Computed values

Q: What does DFT (r2SCAN) give for Ir on ZnTe(110)?
A: The interface energy is 1.45 J/m².

Task: estimate the r2SCAN+rVV10 result for PtSbTe4 (P2/m).
Answer: reflectance (450 nm) 62 %, reflectance (550 nm) 66 %, reflectance (633 nm) 63 % and reflectance (650 nm) 62 %

Task: estimate the r2SCAN+rVV10 result for Nb<sub>2</sub>TlPS<sub>10</sub> (Pc).
Answer: electron mass (along b) 1.1 m_e, electron mass (normal to the ab plane) 2.8 m_e and electron mass (along a) 7.1 m_e

Q: What does r2SCAN+rVV10 give for C11H12N2O (P21)?
A: The elastic constant (C44) is 5.5 GPa, the elastic constant (C55) is 4.0 GPa, the elastic constant (C66) is 4.1 GPa, the elastic constant (C15) is 1.0 GPa, the elastic constant (C25) is 0.3 GPa and the elastic constant (C35) is 2.6 GPa.